DFT results

crystal & symmetry & method & remark & result \\
\hline
orthorhombic intermetallic RuCuAl & Imma, no. 74 & PET-OMat-S (machine-learned potential) & - & unit-cell volume 157.9 Å³; number of formula units Z 4; volume per atom 13.16 Å³ \\
Sc4CoRu3C8 & I-42m & SevenNet-0 (machine-learned potential) & - & unit-cell volume (Z = 2) 361.7 Å³; volume per atom 11.30 Å³ \\
trigonal Hf2TiS3Se3 & P3m1, no. 156 & r2SCAN+rVV10 & - & unit-cell volume 205.1 Å³; number of formula units Z 1 \\
tetragonal BaMgPF & P4/nmm, no. 129 & vdW-DF-C09 & - & unit-cell volume (8 atoms) 174.2 Å³ \\
Hf2SnGeO8 & Immm & r2SCAN & - & unit-cell volume (24 atoms) 279.2 Å³ \\
rhombohedral titanium cobalt platinum silicide (Ti2CoPtSi2) & R3m, no. 160 & PBEsol & - & unit-cell volume (hexagonal axes) 280.8 Å³; number of atoms in the cell 18 \\
ThMnCo2Ni2 & Cmmm & r2SCAN & - & unit-cell volume (Z = 2) 174.2 Å³ \\
tetragonal ordered Hf0.5Zr0.5C & P4/mmm, no. 123 & r2SCAN & - & unit-cell volume (4 atoms) 51.12 Å³; volume per atom 12.78 Å³ \\
orthorhombic Au2CdGeTe4 & Pmm2, no. 25 & r2SCAN & - & unit-cell volume 253.8 Å³; number of formula units Z 1; volume per atom 31.72 Å³ \\
tetragonal intermetallic La4Mg & I4/mmm, no. 139 & r2SCAN & - & unit-cell volume (Z = 2) 358.2 Å³ \\
monoclinic intermetallic RhAl3 & C2/c, no. 15 & HISS & - & unit-cell volume (Z = 4) 231.2 Å³ \\
triclinic intermetallic Ta5Cu & P-1, no. 2 & HSE06 & - & unit-cell volume (6 atoms) 103.3 Å³ \\
cubic intermetallic Li2AgAl & F-43m, no. 216 & LAK & - & unit-cell volume (16 atoms) 255.6 Å³ \\
cubic lanthanum copper germanide (La2CuGe) & Fm-3m, no. 225 & HISS+SOC & - & unit-cell volume 411.9 Å³; number of formula units Z 4 \\
tetragonal intermetallic TlGa2 & I4/mmm, no. 139 & HSE06 & doubtful: it relaxed to a cell whose proportions differ from the given one's by over 8% & unit-cell volume 136.5 Å³; number of atoms in the cell 6; volume per atom 22.75 Å³ \\
tetragonal intermetallic Ti4ZrCu & P4/mmm, no. 123 & LDA & - & unit-cell volume 96.40 Å³; number of atoms in the cell 6 \\
trigonal potassium hexafluorostannate & P-31m, no. 162 & r2SCAN & - & unit-cell volume (Z = 1) 159.0 Å³ \\
cubic intermetallic Al3Sn & Pm-3m, no. 221 & PBEsol & - & unit-cell volume (4 atoms) 76.06 Å³; volume per atom 19.02 Å³ \\
DyAgSn & P63mc & r2SCAN & - & unit-cell volume (6 atoms) 141.4 Å³ \\
rhombohedral aluminum copper sulfide (AlCuS2) & R-3m, no. 166 & HSE06 & - & unit-cell volume (hexagonal axes) 223.1 Å³; number of atoms in the cell 12 \\
Zr2GeO6 & C2/c & r2SCAN & - & unit-cell volume (Z = 4) 396.4 Å³ \\
orthorhombic magnesium manganese arsenide (Mg2MnAs2) & Ibam, no. 72 & r2SCAN & - & unit-cell volume (Z = 4) 392.6 Å³; volume per atom 19.63 Å³ \\
tetragonal TmOBr & P4/nmm, no. 129 & PBE & - & unit-cell volume (Z = 2) 136.4 Å³ \\
monoclinic intermetallic Zr6TiIn5 & P2/m, no. 10 & r2SCAN & - & unit-cell volume 261.6 Å³; number of formula units Z 1 \\